DFT results

SevenNet-0 (machine-learned potential) predicts that AuNiSn3 (P2_1/c) has a unit cell volume of 427.6 Å³, a number of atoms in the cell of 20 and a volume per atom of 21.38 Å³. revTPSS predicts that anti-NiAs-type niobium nitride has a unit cell volume of 43.47 Å³ and a number of atoms in the cell of 4. r²SCAN gives CaO2Sr (I4_1/amd) a unit-cell volume (16 atoms) of 248.1 Å³ and a volume per atom of 15.51 Å³. r²SCAN+rVV10 predicts that LiHC2O2 (P2_1/c) has a unit-cell volume of 266.6 Å³, a number of atoms in the cell of 24 and a volume per atom of 11.11 Å³. GGA-PBEsol gives Fe2Mn (P-3m1) a volume of the conventional unit cell (6 atoms) of 64.16 Å³. r²SCAN predicts that Co2NZr4 (Fd-3m) has a cell volume of 1801 Å³ and a number of formula units Z of 16. r²SCAN+rVV10 predicts that CrH2O2 (Cmc2_1) (remark: not the ground state) has a unit cell volume of 178.6 Å³ and a number of atoms in the cell of 20. r²SCAN+rVV10 predicts that AlInNa2Te4 (I-4) has a conventional cell volume (16 atoms) of 560.5 Å³.